Calculated properties

With r²SCAN+rVV10, we obtain for monoclinic Lu₅RbTe₈ (C2/m, No. 12) a ΔE_f of -1.55 eV per atom.
With r²SCAN+rVV10 with HSE06 band edges, we obtain for monoclinic SrTe₂F₁₀ (C2/c, No. 15) (remark: only lower bounds) an n-type doping limit below the CBM of 2.44 eV.
Calculations on hexagonal NiV₃Zr₂ (P6₃/mmc, No. 194) with DFT-r2SCAN yield a V quadrupolar coupling constant C_Q (absolute value) of 3.27 MHz, a frequency of the uppermost V NQR line of 0.702 MHz, a V_zz(Ni) of -2.17 ×10²¹ V/m², an EFG asymmetry (Ni) of 0.18, a Ni quadrupolar coupling constant C_Q (absolute value) of 8.50 MHz and a frequency of the uppermost Ni NQR line of 4.27 MHz.
Calculations on C9H5N (P-1) (at 0.5 GPa) with rVV10 yield a frequency of the lowest Γ-point optical mode (negative values denote imaginary frequencies) of 30.57 cm⁻¹.